DFT results

Task: estimate the r2SCAN+rVV10 result for BaAgTe2S4 in I-42m.
Answer: EFG V$_{zz}$ (Ag) 0.72 ×10²¹ V/m², silver electric field gradient (EFG) asymmetry parameter 0.00, EFG V$_{zz}$ (Ba) -3.63 ×10²¹ V/m², barium electric field gradient (EFG) asymmetry parameter 0.00, Ba NQCC (absolute value) 20.7 MHz and highest nuclear quadrupole resonance frequency of barium 10.3 MHz

Q: What does r2SCAN give for tetragonal Ca$_{2}$Au$_{3}$Zn$_{4}$Ga in #115?
A: The density of states at the Fermi energy including spin-orbit interaction is 0.44 per eV per atom.